Calculated properties

According to EAM (force field), FeCo2Pt5Ni2 (P2/m) has a cell volume of 127.6 Å³, a number of formula units Z of 1 and a volume per atom of 12.76 Å³.
At the r2SCAN level, Cs4Ga5Al (C2) shows a volume of the conventional unit cell of 963.8 Å³, a number of formula units Z of 2 and a volume per atom of 48.19 Å³.
At the MS0 level, Ta2Ru (I4/mmm) shows a volume of the conventional unit cell of 97.12 Å³ and a number of formula units Z of 2.
At the PET-OMAD-S+D3(BJ) (machine-learned potential) level, Ca3S2Te (P-3m1) shows a volume of the unit cell (Z = 1) of 143.5 Å³ and a volume per atom of 23.92 Å³.
According to HSEsol, BeSe (P4_2/mnm) has a unit cell volume (8 atoms) of 140.4 Å³.
According to PBE, NaLa2MnO6 (P2_1/c) has a cell volume V of 258.2 Å³ and a number of atoms in the cell of 20.
At the LDA level, GeN (Pnnm) shows a unit cell volume (8 atoms) of 112.6 Å³.
At the PET-MAD-S 1.6 (machine-learned potential) level, CrSi2-type TaGe2 shows a unit-cell volume of 143.3 Å³ and a number of atoms in the cell of 9.
At the LDA level, Sr2ZnSn2OS6 (P-42_1m) shows a volume of the unit cell of 559.7 Å³, a number of atoms in the cell of 24 and a volume per atom of 23.32 Å³.
According to PET-OMAD-S (machine-learned potential), InBSb2 (P3m1) has a unit-cell volume of 100.2 Å³, a number of atoms in the cell of 4 and a volume per atom of 25.04 Å³.
At the HSE06 level, HgMoN2 (P6_3mc) shows a unit cell volume of 97.03 Å³ and a number of formula units Z of 2.
According to PBEsol, PtPdAgGa (P4mm) has a unit cell volume of 59.83 Å³ and a number of formula units Z of 1.
According to r2SCAN+rVV10, PtIn2I8 (C2/m) has a unit cell volume of 915.9 Å³, a number of atoms in the cell of 22 and a volume per atom of 41.63 Å³.
At the PBEsol level, NbC (P-6m2) shows a conventional cell volume (2 atoms) of 22.60 Å³.
According to r2SCAN, Ag2Ga2S3Se (C2) has a unit cell volume of 356.7 Å³ and a number of formula units Z of 2.
At the r2SCAN level, LuPdAl (P-62m) shows a conventional cell volume of 170.1 Å³ and a number of atoms in the cell of 9.